Simulation summary

lanthanum nickel indium germanide (La4Ni2InGe4) (C2/m)
functional: r²SCAN
orbital-resolved DOS at E_F for Ge 4p (eV⁻¹ per Ge atom): 0.24

Ca5SiO4(PO4)2 (P212121)
functional: r²SCAN
electric field gradient V_zz at Si: 1.29 ×10²¹ V/m²
electric field gradient asymmetry η at the silicon nucleus: 0.72

Cl8H2IRb (P-1)
functional: HSE06
theoretical band gap: 3.22 eV

zirconium tin selenide (ZrSn3Se8) (P-1), Cr atom occupying a Sn lattice site (site 1 of 2), 1 in 6
functional: r²SCAN+rVV10
remark: doubtful: the moment doesn't fit the electron count, so bands are partly filled on this k-mesh
net magnetic moment of the simulation cell (spin only): 2.623 μ_B
largest atomic spin magnetic moment: 2.966 μ_B